DFT results

We ran the Bethe-Salpeter equation for an X-ray absorption spectrum (on r2SCAN's bands) on MgCaF₄ [C2/c] (element: F, site: F2) and found that its BSE-calculated cross-section σ at the first peak of the fluorine K-edge NEXAFS spectrum is 1.35 Mb.